SrPt2Ag3 (P6/mmm) was studied in DFT-r2SCAN, where its E_form equals -0.3 eV atom⁻¹.
Within r²SCAN+rVV10, CaNbSe2 (#2) is found to have an E_form of -1.4 eV atom⁻¹.
RbSe3Cl (#160) was studied in DFT-r2SCAN (remark: doubtful), where its E_form equals -0.5 eV atom⁻¹.
BaPtSn3 (I4mm) was studied in DFT-r2SCAN, where its E_form equals -0.7 eV atom⁻¹.
Within DFT-PBE, CsZnPS4 (#82) (remark: doubtful: it includes the strain energy of another functional's geometry) is found to have an E_form of -0.6 eV atom⁻¹.
CaCd2P2 (#164) was studied in DFT-r2SCAN, where its E_form equals -0.7 eV atom⁻¹.
Within DFT-r2SCAN, barium sulphide (BaS) (#63) is found to have an E_form of -2.3 eV atom⁻¹. In experiments on BaS (Fm-3m), the formation enthalpy is -460 kJ/mol (298 K).
CaH(NH2) (#19) was studied in DFT-r2SCAN, where its E_form equals -0.6 eV atom⁻¹.
Within DFT-r2SCAN, Pt7In (#225) is found to have an E_form of -0.2 eV atom⁻¹.
ZrSn2SeS5 (P3m1) was studied in r²SCAN+rVV10, where its E_form equals -0.9 eV atom⁻¹.
diruthenium phosphide (Ru2P) (#62) was studied in DFT-r2SCAN, where its E_form equals -0.4 eV atom⁻¹.
Within DFT-PBE, Ca4SbAsSe (#156) (remark: doubtful: it includes the strain energy of another functional's geometry) is found to have an E_form of -1.2 eV atom⁻¹.
Zr3HfN4 (#65) was studied in DFT-r2SCAN, where its E_form equals -1.9 eV atom⁻¹.
Within DFT-PBE, Ca5As3 (I4/mcm) is found to have an E_form of -1.1 eV atom⁻¹.
LuThAsS (#160) was studied in DFT-r2SCAN, where its E_form equals -1.8 eV atom⁻¹.
Mn2Co3Ge (#194) was studied in DFT-PBE, where its E_form equals 0.0 eV atom⁻¹.
YPtAs (P63/mmc) was studied in r²SCAN+D4, where its E_form equals -1.4 eV atom⁻¹.
Within PBE+U, cobalt pyroarsenate (Co2As2O7) (#162) is found to have an E_form of -1.5 eV atom⁻¹.
CsLaSe2 (R-3m) was studied in DFT-HSE06, where its E_form equals -2.0 eV atom⁻¹.
NaYSe2 (#227) was studied in DFT-PBE, where its E_form equals -1.7 eV atom⁻¹.
In4AlGaN6 (Pm) (1 + 1 superlattice) was studied in PBE+D3 (remark: doubtful: it includes the strain energy of another functional's geometry), where its E_form equals -0.2 eV atom⁻¹.
Within DFT-PBE, Zr4CrSi3 (#140) is found to have an E_form of -0.7 eV atom⁻¹.
Within DFT-r2SCAN, CePt4Cd (#216) is found to have an E_form of -0.9 eV atom⁻¹.
AgPb2YSe4 (#12) was studied in r²SCAN+rVV10, where its E_form equals -1.0 eV atom⁻¹.